First-principles data

KPO$_2$NH in No. 148
functional: r2SCAN
phonon entropy at 50 K: 9.6 J/(mol K)
phonon entropy at 100 K: 31.2 J/(mol K)
phonon entropy at 200 K: 70.8 J/(mol K)
phonon entropy at 298 K: 102.0 J/(mol K)
phonon entropy at 600 K: 175.2 J/(mol K)
phonon entropy at 1000 K: 240.0 J/(mol K)

Rh$_3$Zn$_2$Si in No. 65
functional: r2SCAN
ΔE$_{hull}$: 0.0 meV/atom
cohesive energy (E$_{coh}$): 4.68 eV atom⁻¹
DOS at the Fermi level: 0.22 per eV per atom
bare Sommerfeld coefficient: 3.18 mJ/(mol K²)
calculated density: 9.98 g/cm3

MnN$_2$Se$_2$ in No. 12
functional: r2SCAN+rVV10
phonon entropy at 50 K: 28.5 J/(mol K)
phonon entropy at 100 K: 74.5 J/(mol K)
phonon entropy at 200 K: 141.0 J/(mol K)
phonon entropy at 298 K: 184.0 J/(mol K)
phonon entropy at 600 K: 263.5 J/(mol K)
phonon entropy at 1000 K: 323.5 J/(mol K)

LaMg$_2$Ga in No. 63
functional: r2SCAN
ΔE$_{hull}$: 48 meV/atom
cohesive energy (E$_{coh}$): 2.92 eV atom⁻¹
DOS at the Fermi level: 0.26 per eV per atom
bare Sommerfeld coefficient: 2.48 mJ/(mol K²)
calculated density: 4.33 g/cm3

Ac$_2$FeAlO$_6$ in No. 125
functional: harmonic phonons (r2SCAN+U, with PBEsol+U's Born charges)
ratio of upper to lower edge of the lowest phonon band gap (r2SCAN+U, 1 if no gap): 1
zero-point energy (r2SCAN+U): 60.5 meV/atom
vibrational contribution to the entropy at T = 298 K from r2SCAN with a Hubbard U correction: 213 J/(mol K)
phonon heat capacity at 298 K in the harmonic approximation (r2SCAN+U): 198 J/(mol K)

Sc$_8$CP$_3$S$_3$ in No. 166
functional: r2SCAN
ΔE$_{hull}$: 43 meV/atom
cohesive energy (E$_{coh}$): 5.59 eV atom⁻¹
DOS at the Fermi level: 0.49 per eV per atom
bare Sommerfeld coefficient: 17.4 mJ/(mol K²)
calculated density: 3.32 g/cm3

Sc$_4$RuRh$_3$ in No. 47
functional: r2SCAN
ΔE$_{hull}$: 0.0 meV/atom
cohesive energy (E$_{coh}$): 5.82 eV atom⁻¹
DOS at the Fermi level: 0.30 per eV per atom
bare Sommerfeld coefficient: 5.60 mJ/(mol K²)
calculated density: 7.44 g/cm3

Eu2Pt3Si5 in Ibam
functional: r2SCAN
ΔE$_{hull}$: 0.0 meV/atom
cohesive energy (E$_{coh}$): 5.43 eV atom⁻¹
DOS at the Fermi level: 0.42 per eV per atom
bare Sommerfeld coefficient: 10.0 mJ/(mol K²)
calculated density: 9.73 g/cm3
heat of formation with spin-orbit effects included: -0.953 eV atom⁻¹

Sc$_2$InYN$_4$ in No. 166
functional: PBEsol
C$_p$ at 300 K: 162.88 J/(mol K)
S_298.15: 153.20 J/(mol K)
static refractive index n(0) averaged over directions: 3.200

vanadium(IV) telluride (VTe$_2$) in No. 164, shear strain of +2.4% between the [1$\bar{1}$00] and [0001] directions
functional: PBEsol+DMFT
electronic specific-heat coefficient γ: 21.252 mJ/(mol K²)

La3MoO7 in P212121
functional: r2SCAN+U
isochoric molar heat capacity at 50 K: 44 J/(mol K)
isochoric molar heat capacity at 100 K: 107 J/(mol K)
isochoric molar heat capacity at 200 K: 188 J/(mol K)
isochoric molar heat capacity at 298 K: 226 J/(mol K)
isochoric molar heat capacity at 600 K: 260 J/(mol K)
isochoric molar heat capacity at 1000 K: 268 J/(mol K)

W$_4$Ru$_3$Co in No. 139, lattice parameters set to Ta$_4$Ru$_3$Co values
functional: PBEsol+DMFT
electronic specific-heat coefficient γ: 72.816 mJ/(mol K²)

B19 MoRh
functional: r2SCAN
softest optical mode frequency at q = 0 (negative if unstable): 42.36 cm-1
mean linear expansion coefficient α at 300 K: 7.293 10⁻⁶/K
thermodynamic Grüneisen parameter γ$_{th}$ at 300 K: 2.290
C$_p$ at 300 K: 48.70 J/(mol K)
S_298.15: 62.44 J/(mol K)

Hf$_2$CoCuGe$_2$ in No. 156
functional: r2SCAN
ΔE$_{hull}$: 13 meV/atom
cohesive energy (E$_{coh}$): 5.43 eV atom⁻¹
DOS at the Fermi level: 0.11 per eV per atom
bare Sommerfeld coefficient: 1.62 mJ/(mol K²)
calculated density: 11.05 g/cm3
heat of formation with spin-orbit effects included: -0.576 eV atom⁻¹

BaMg$_2$(AsO$_4$)$_2$ in No. 148
functional: r2SCAN
isochoric molar heat capacity at 50 K: 39 J/(mol K)
isochoric molar heat capacity at 100 K: 98 J/(mol K)
isochoric molar heat capacity at 200 K: 186 J/(mol K)
isochoric molar heat capacity at 298 K: 235 J/(mol K)
isochoric molar heat capacity at 600 K: 294 J/(mol K)
isochoric molar heat capacity at 1000 K: 312 J/(mol K)

Zn3TeSe2 in Cc
functional: r2SCAN+rVV10
phonon entropy at 50 K: 31.8 J/(mol K)
phonon entropy at 100 K: 85.8 J/(mol K)
phonon entropy at 200 K: 169.2 J/(mol K)
phonon entropy at 298 K: 225.0 J/(mol K)
phonon entropy at 600 K: 327.0 J/(mol K)
phonon entropy at 1000 K: 402.6 J/(mol K)

BaPd$_2$Ge$_2$ in No. 139
functional: r2SCAN
ΔE$_{hull}$: 29 meV/atom
cohesive energy (E$_{coh}$): 4.29 eV atom⁻¹
DOS at the Fermi level: 0.55 per eV per atom
bare Sommerfeld coefficient: 6.45 mJ/(mol K²)
calculated density: 7.39 g/cm3

Ti$_4$V$_3$Mo$_4$ in No. 12
functional: r2SCAN
ΔE$_{hull}$: 40 meV/atom
cohesive energy (E$_{coh}$): 5.09 eV atom⁻¹
DOS at the Fermi level: 0.93 per eV per atom
bare Sommerfeld coefficient: 24.2 mJ/(mol K²)
calculated density: 7.15 g/cm3

NaCdGe in No. 44
functional: r2SCAN
ΔE$_{hull}$: 17 meV/atom
cohesive energy (E$_{coh}$): 2.15 eV atom⁻¹
DOS at the Fermi level: 0.26 per eV per atom
bare Sommerfeld coefficient: 1.86 mJ/(mol K²)
calculated density: 5.14 g/cm3

Sc4PtAgAu2 in R-3m
functional: r2SCAN
ΔE$_{hull}$: 5 meV/atom
cohesive energy (E$_{coh}$): 4.78 eV atom⁻¹
DOS at the Fermi level: 0.62 per eV per atom
bare Sommerfeld coefficient: 11.60 mJ/(mol K²)
calculated density: 9.54 g/cm3
heat of formation with spin-orbit effects included: -0.855 eV atom⁻¹

dimagnesium silicate (Mg$_2$SiO$_4$) in No. 227
functional: r2SCAN+U, harmonic
ratio of upper to lower edge of the lowest phonon band gap (r2SCAN+U, 1 if no gap): 1.26
zero-point energy (r2SCAN+U): 89.4 meV/atom
vibrational contribution to the entropy at T = 298 K from r2SCAN with a Hubbard U correction: 81.9 J/(mol K)
measured: standard entropy = 82.7 J/(mol K) (ringwoodite, 298 K, calorimetry)

Pd2Pt9Zn in P4/mmm
functional: r2SCAN
ΔE$_{hull}$: 0.0 meV/atom
cohesive energy (E$_{coh}$): 5.22 eV atom⁻¹
DOS at the Fermi level: 1.31 per eV per atom
bare Sommerfeld coefficient: 37.1 mJ/(mol K²)
calculated density: 18.74 g/cm3
heat of formation with spin-orbit effects included: -0.147 eV atom⁻¹

In$_6$GaSn$_2$ in No. 164
functional: r2SCAN
cohesive energy (E$_{coh}$): 2.53 eV atom⁻¹
DOS at the Fermi level: 0.56 per eV per atom
bare Sommerfeld coefficient: 11.88 mJ/(mol K²)
calculated density: 6.96 g/cm3
heat of formation with spin-orbit effects included: 0.112 eV atom⁻¹

Sr$_3$O$_2$(SO$_4$) in No. 36
functional: r2SCAN
phonon entropy at 50 K: 34 J/(mol K)
phonon entropy at 100 K: 89 J/(mol K)
phonon entropy at 200 K: 180 J/(mol K)
phonon entropy at 298 K: 248 J/(mol K)
phonon entropy at 600 K: 394 J/(mol K)
phonon entropy at 1000 K: 513 J/(mol K)